We ran HSE06+SOC on electrons in Ru2TiSi (Fm-3m) and found that its highest power factor over relaxation time (with a coefficient of at least 100 microvolt per K, 600 K) is 22 ×10¹⁰ W/(m K² s). When orthorhombic Cu1 N2 Zr4 (Cmcm) is calculated with r²SCAN, the volume is 15.3 Å³ per atom. When Hf6MoPt (I4/mmm) is calculated with r²SCAN (remark: metallic, and in good metals electrons carry most of the heat), the bulk over shear modulus is 2.28, the longitudinal sound speed is 3.81 km/s, the transverse sound speed is 2.01 km/s, the mean sound speed is 2.24 km/s, the Debye temperature is 246 K and the minimum lattice thermal conductivity is 0.59 W/(m K). When triclinic C4H5BrN2O (P-1) (-3% biaxial strain in the (001) plane, other dimensions held) is calculated with r²SCAN+D3(BJ) (remark: doubtful), the mean electron mass is 3.77 electron masses. When TbScO3 (Pnma) is calculated with r²SCAN, the field gradient Vzz (Sc) is -1.35 ×10²¹ V/m², the field gradient's asymmetry (Sc) is 0.94, the quadrupole coupling size (Sc) is 7.19 MHz and the highest NQR line (Sc) is 1.39 MHz. When AgAu2F8 (C2) is calculated with r²SCAN, the theoretical least direct gap is 0.17 eV and the theoretical band gap with spin-orbit coupling is 0.06 eV. We ran r²SCAN+D4+SOC on monoclinic C2H12Ga2N2 (P21/c) and found that its energy of formation is -0.11 eV per atom. We ran r²SCAN on Y2ZrAg (P4/mmm) and found that its states at the Fermi level is 0.79 per eV per atom. When Sr4CuAg3 (Pmm2) is calculated with r²SCAN, the interband ε2 (3 eV) is 3.8 and the interband ε2 (5 eV) is 2.0. When SrTi2O5 (C2) is calculated with r²SCAN, the elastic constant (C11) is 224 GPa, the elastic constant (C12) is 94.6 GPa, the elastic constant (C13) is 101 GPa, the elastic constant (C22) is 271 GPa, the elastic constant (C23) is 112 GPa and the elastic constant (C33) is 154 GPa. We ran r²SCAN+rVV10 on trigonal Ag1 Br8 Ga2 Rb1 (P-3) and found that its theoretical least direct gap is 2.96 eV. When tetragonal Al1 Zn1 Zr4 (I422) is calculated with r²SCAN, the plasma frequency is 2.81 eV, the rms Fermi velocity is 3.10 ×10⁵ m/s, the resistivity times mean free path is 21.1 ×10⁻¹⁶ Ω m², the lowest plasma frequency is 2.27 eV, the highest plasma frequency is 3.65 eV and the resistivity times mean free path along best axis is 12.7 ×10⁻¹⁶ Ω m². When hole carriers in triclinic lithium pyroarsenate (P-1) is calculated with r²SCAN+SOC (remark: The holes are so heavy that they may hop rather than move in bands, which the calculation assumes), the highest power factor over relaxation time (300 K) is 6.7 ×10¹⁰ W/(m K² s), the highest power factor over relaxation time (600 K) is 7.4 ×10¹⁰ W/(m K² s) and the highest power factor over relaxation time (900 K) is 6.9 ×10¹⁰ W/(m K² s). When triclinic O8 Pd1 Tc2 Tl1 (P-1) is calculated with r²SCAN, the electron density of states mass is 3.4 m_e, the effective density of conduction states at 300 K is 1.6e+20 per cm³, the distance to the next conduction band of its spin is 0.25 eV, the hole mass is 4.6 m_e, the hole density of states mass is 7.2 m_e and the effective density of valence states at 300 K is 4.9e+20 per cm³. We ran r²SCAN on tetragonal Co1 In2 (I4/mcm) (remark: doubtful) and found that its bulk modulus is 101 GPa. When orthorhombic In1 La2 Mn1 Se5 (Cmc21) is calculated with r²SCAN+rVV10 (remark: has imaginary modes; without LO-TO splitting), the top optical phonon is 224 cm⁻¹.